## YZrTi<sub>2</sub>P<sub>2</sub> (I4mm)
DFT-r2SCAN results
remark: without LO-TO splitting
highest optical phonon frequency at Γ: 346 cm-1

## P63/mmc Mg(10-10) on F-43m GaSb(110)
r²SCAN+rVV10 results
remark: this method failed a lab check: work of separation
ideal work of separation (W<sub>sep</sub>): 0.997 J/m^2

## ScIrZn (Cmcm)
DFT-r2SCAN results
CIE L*: 76
CIE a*: 1
CIELAB b*: 10
metric chroma C*<sub>ab</sub>: 10

## scandium tantalum iridium antimonide ScTaIr2Sb2 (Pmn2_1)
DFT-r2SCAN results
remark: signs depend on the cell's orientation
e<sub>15</sub>: 0.32 C/m2
e<sub>24</sub>: -0.31 C/m2
e<sub>31</sub>: 0.37 C/m2
e<sub>32</sub>: -0.27 C/m2
e<sub>33</sub>: 0.08 C/m2

## Mg15Zr (P-6m2)
DFT-r2SCAN results
CIE L*: 91
CIE a*: 2
CIELAB b*: -1
metric chroma C*<sub>ab</sub>: 3

## Mg<sub>2</sub>AuAl (P6<sub>3</sub>/mmc), (10-10)-oriented surface, top layer half a plane of Al, then Mg<sub>2</sub>Au
DFT-r2SCAN results
direction-averaged surface stress (tensile positive): 1.7 N/m

## CaPt<sub>2</sub> (P6<sub>3</sub>/mmc), (10-10)-oriented surface, 9.3 Å slab
r²SCAN+SOC results
vacuum work function: 3.27 eV

## β-InSe (P6<sub>3</sub>/mmc), Ti-for-Se substitution (Ti<sub>Se</sub>)
r²SCAN+rVV10, against HSE06's band edges results
donor level below the CBM: 0.16 eV
acceptor level position above E<sub>v</sub>: 1.07 eV
deepest defect energy level (above the VBM or below the CBM, whichever is closer): 0.25 eV
peak emission energy E<sub>em</sub> of the defect: 0.01 eV
classical barrier for nonradiative carrier capture: 0.00 eV

## BiFeO<sub>3</sub> (R3m)
PBEsol+U results
highest polar longitudinal optical phonon frequency: 623 cm-1

## C5H8O3S2 (P21/c)
r²SCAN+rVV10 shifted to the HSE06 gap results
refractive index extrapolated to infinite wavelength: 1.74
high-frequency dielectric constant: 3.03
real part of the complex refractive index at 589 nm: 1.78
static electronic birefringence: 0.153
birefringence (λ = 589 nm): 0.192
Abbe no.: 24

## Pd<sub>8</sub>ZnSb<sub>2</sub> (Immm)
DFT-r2SCAN results
4d orbital population per Pd atom (occupied states): 9.4
barycentre of the filled part of the Pd 4d band referenced to the Fermi energy: -2.97 eV
3d orbital population per Zn atom (occupied states): 10
barycentre of the filled part of the Zn 3d band referenced to the Fermi energy: -7.14 eV
5s orbital population per Sb atom (occupied states): 1.5
barycentre of the filled part of the Sb 5s band referenced to the Fermi energy: -10.45 eV

## In<sub>7</sub>P<sub>3</sub>As<sub>3</sub>Sb (Imm2)
MACE-MPA-0 (machine-learned potential) results
frequency of the lowest Γ-point optical mode (negative values denote imaginary frequencies): 33.42 cm-1

## orthorhombic Ba2SiO4 (Pnma), Na substituting for Ba (20-fold site), 1 in 8
DD-PBE0 results
calculated width of the largest electronic gap close to E<sub>F</sub>: 5.239 eV
net magnetic moment of the simulation cell (spin only): 1 Bohr magnetons
max. atomic spin moment m<sub>s</sub>: 0.547 Bohr magnetons

## Yb<sub>3</sub>InC (Pm-3m), under uniaxial strain of -1% in the [111] direction
DFT-PBEsol results
electronic density of states near the Fermi level (within about 0.2 eV): 1.501 states/eV per atom
total energy per atom referenced to zero strain: 0.451 meV per atom
longitudinal stress in uniaxial tension (+) or compression (−): -0.550 GPa

## CaYTe2 (R-3m)
r²SCAN+rVV10 results
ρλ product along the least favorable axis: 29.3 ×10⁻¹⁶ Ω m²

## FePS (Pmn2<sub>1</sub>)
DFT-r2SCAN results
ρλ product along the least favorable axis: 150 ×10⁻¹⁶ Ω m²

## Ba<sub>3</sub>CoScO<sub>6</sub> (R-3c), at a temperature of 600 K
r²SCAN+U results
frequency ω at which the normalized cumulative κ<sub>L</sub> reaches 50%: 71 cm-1
frequency ω at which the normalized cumulative κ<sub>L</sub> reaches 90%: 314 cm-1

## Si0.21875Ge0.78125/Si on Si0.5Ge0.5(001)
HSE06 + SOC results
conduction band offset of Si with respect to Si<sub>0.21875</sub>Ge<sub>0.78125</sub>: -0.599 eV
valence band offset of Si<sub>0.21875</sub>Ge<sub>0.78125</sub> with respect to Si: 0.560 eV
calculated bandgap of Si<sub>0.21875</sub>Ge<sub>0.78125</sub>: 0.832 eV
calculated bandgap of Si: 0.793 eV

## Y<sub>3</sub>In (Pm-3m)
DFT-r2SCAN results
mean atoms-in-molecules (AIM) basin volume for Y: 23.8 Å³
mean atoms-in-molecules (AIM) basin volume for In: 44.4 Å³

## LaNiB3O7 (Cmme)
r²SCAN+U results
c<sub>V</sub>(298 K): 0.504 J/(g K)

## Ca<sub>2</sub>CoCuN (P4/mmm)
DFT-r2SCAN results
ħω_p: 3.29 eV
√⟨v_F²⟩: 4.20 ×10⁵ m/s
ρλ: 20.3 ×10⁻¹⁶ Ω m²
minimum plasma frequency: 3.11 eV
largest principal plasma frequency: 3.61 eV
resistivity scaling figure of merit ρλ for the best axis: 19.8 ×10⁻¹⁶ Ω m²

## AgAuP<sub>3</sub> (C2/m), at a temperature of 300 K
DFT-r2SCAN results
κ<sub>lat</sub> (a axis): 3.7 W/(m K)
b-axis lattice thermal conductivity: 1.8 W/(m K)
κ<sub>lat</sub> (c axis): 3.1 W/(m K)

## Pm-3m NbIr3(110) on R3m BaTiO3(11-20)
r²SCAN+rVV10 with HSE06 band edges results
remark: this method failed a lab check: a barrier's change between two metals on one substrate
Schottky barrier to the conduction band: 0.21 eV
Schottky barrier to the valence band: 3.46 eV

## In<sub>2</sub>AsP(110)/Tm interface
DFT-r2SCAN results
interfacial energy γ: -3.45 J/m^2